DFT results

crystal  symmetry  method  result
tetragonal SnHfSr2O6  P4/mmm, tetragonal  DFT-r2SCAN  unit cell volume (10 atoms) 136.5 Å³
PtS2  Pbca  SCAN+rVV10  unit cell volume 238.3 Å³; number of atoms in the cell 12; volume per atom 19.86 Å³
ZrNI  P4/nmm  r2SCAN+rVV10  volume of the conventional unit cell (Z = 2) 132.2 Å³
orthorhombic TiZr2TaN2  Amm2, orthorhombic  SCAN  cell volume (12 atoms) 172.5 Å³
GaB3As3Sb  P3m1  DFT-PBEsol  volume of the unit cell 133.6 Å³; number of atoms in the cell 8
triclinic Ga2RaGeSe6  P1, triclinic  r2SCAN+rVV10  cell volume 270.1 Å³; number of atoms in the cell 10
orthorhombic Al4Ni2CoRu  Pmmm, orthorhombic  PET-OMat-S (machine-learned potential)  unit-cell volume (8 atoms) 98.78 Å³; volume per atom 12.35 Å³
rhombohedral ordered MgS0.5Se0.5  R-3m, rhombohedral  DFT-HSE06  volume of the unit cell (hexagonal axes, 12 atoms) 226.0 Å³
orthorhombic WSTe  Imm2, orthorhombic  rVV10  unit-cell volume 541.2 Å³; number of atoms in the cell 24; volume per atom 22.55 Å³
rhombohedral Zr7ThLa6N14  R-3, rhombohedral  DFT-r2SCAN  cell volume (hexagonal axes) 1225 Å³; number of atoms in the cell 84; volume per atom 14.58 Å³
hexagonal NaKRb4As2  P-6m2, hexagonal  PET-OMat-S (machine-learned potential)  conventional cell volume 320.3 Å³; number of atoms in the cell 8
cubic NiIr7  Fm-3m, cubic  PET-OMat-S (machine-learned potential)  unit cell volume 453.5 Å³; number of formula units Z 4
orthorhombic Au2Cs2TeS  Pmm2, orthorhombic  DFT-r2SCAN  unit cell volume 230.8 Å³; number of formula units Z 1; volume per atom 38.47 Å³
rhombohedral Ga3AlInCuO8  R3m, rhombohedral  MACE-MPA-0 (machine-learned potential)  cell volume V (hexagonal axes) 464.1 Å³; number of atoms in the cell 42
rhombohedral In4PAs2Sb  R3m, rhombohedral  PET-OMAD-S (machine-learned potential)  volume of the unit cell (hexagonal axes) 695.9 Å³; number of formula units Z 3
cubic PdMgNa2H6  Fm-3m, cubic  DFT-PBEsol  cell volume V 416.8 Å³; number of formula units Z 4; volume per atom 10.42 Å³